First-principles data

PET-OMat-S (machine-learned potential) gives MoNa₂O₄ (Cmcm, #63) a volume of the conventional unit cell of 437.0 Å³ and a number of atoms in the cell of 28.
r²SCAN gives SrZnGa2S5 (P212121) a volume of the conventional unit cell of 838.8 Å³, a number of atoms in the cell of 36 and a volume per atom of 23.30 Å³.
HSE06 predicts that cubic TeZn has a volume of the conventional unit cell of 232.3 Å³ and a number of atoms in the cell of 8.
BEEF-vdW predicts that Au₂Ta (Immm, #71) has a volume of the conventional unit cell (6 atoms) of 106.7 Å³.